PET-OMat-S+D3(BJ) (machine-learned potential) predicts that Be7MgS5Se3 (#156) has a unit cell volume (Z = 1) of 254.7 Å³.
r²SCAN+rVV10 predicts that TaCaNaS4 (#62) has a unit cell volume (28 atoms) of 725.5 Å³.
SevenNet-0 (machine-learned potential) predicts that InCa (#221) has a unit cell volume of 57.75 Å³ and a number of formula units Z of 1.
r²SCAN gives Sc6Ti20WC26 (R-3m) a unit cell volume (hexagonal axes) of 1720 Å³ and a number of formula units Z of 3.